Simulation summary

## Na₂NiVF₇ [Imma, no. 74]
r²SCAN+U results
heat of formation: -2.91 eV/atom

## MgSc₂Fe(110) surface [P4/mmm, no. 123], 8.8 Å thin film
HSE06 results
remark: doubtful: it includes the strain energy of another functional's geometry
specific surface energy: 1.73 J/m^2

## MnRu2 [Cmcm]
r²SCAN results
cell volume per atom: 13.4 A^3/atom

## Sc₄SnC₂S [P6̄m2, no. 187]
r²SCAN results
elastic modulus c11: 230 GPa
elastic modulus c12: 65.6 GPa
elastic modulus c13: 48.7 GPa
elastic modulus c33: 230 GPa
elastic modulus c44: 71.4 GPa

## amorphous ZrO2, V on Zr's site, mean over sites
HSE06 results
remark: this method missed its lab check; a learned potential made the glass
E_t − E_V, vertical transition -1 → 0: 1.52 eV
vertical defect level below E_c, charge state -1 to 0: 3.69 eV
E_t − E_V, vertical transition -1 → -2: 5.10 eV
vertical defect level below E_c, charge state -1 to -2: 0.06 eV
E_t − E_V, vertical transition -2 → -1: 3.14 eV
vertical defect level below E_c, charge state -2 to -1: 2.07 eV

## TlOs(PO4)2 [P-3]
r²SCAN results
convex hull distance ΔE_hull: 6 meV per atom
cohesive energy E_c: 5.12 eV/atom
mass density: 5.57 g/cc
heat of formation with spin-orbit effects included: -1.797 eV/atom

## ordered InP₀.₈As₀.₂ [I4̄, no. 82]
PET-OMat-S (machine-learned potential) results
Hill shear modulus: 30.31 GPa
E_VRH: 76.99 GPa
c11: 89.46 GPa
c12: 35.15 GPa
c13: 42.71 GPa
c33: 82.47 GPa

## K₂Mn₃S₄(100) surface [P2/c, no. 13], a half layer of K termination above 2 S, from the bulk band edges
r²SCAN results
E_vac − E_VBM: 2.33 eV

## BaRh6SiSb3 [P-6m2]
r²SCAN results
heat of formation: -0.64 eV/atom

## Bi₆IrO₁₂ [R3̄, no. 148]
r²SCAN results
energy offset ΔE to the next same-spin valence band: 0.00 eV

## Ni₅Si [Cm, no. 8]
r²SCAN results
heat of formation: -0.18 eV/atom

## TiNbGe [I4/mmm, no. 139]
r²SCAN results
remark: without LO-TO splitting
highest Γ-point phonon frequency: 309 cm^-1

## C₁₃H₁₆ClCuN₃O₃ [P1̄, no. 2]
r²SCAN+rVV10 results
average QTAIM atomic volume of N: 12.5 Å³
average QTAIM atomic volume of H: 5.4 Å³
average QTAIM atomic volume of Cu: 10.8 Å³
average QTAIM atomic volume of C: 9.4 Å³
average QTAIM atomic volume of O: 17.2 Å³
average QTAIM atomic volume of Cl: 30.9 Å³

## ordered BeZnS₁.₅Se₀.₅ [Pm, no. 6]
r²SCAN results
lowest zone-center optical phonon frequency (negative if imaginary): 69.08 cm^-1
average high-frequency dielectric constant: 5.433
static refractive index n(0) averaged over directions: 2.331

## ordered Mg₀.₅Hg₀.₅Se [I4̄2d, no. 122], +2% [001] uniaxial strain, lateral dimensions fixed
PBEsol results
lowest zone-center optical phonon frequency (negative if imaginary): 29.89 cm^-1

## B₂CS(110) surface [I4̄2d, no. 122], 5.8 Å thin film
HSE06 results
conduction band minimum below the vacuum level: 3.90 eV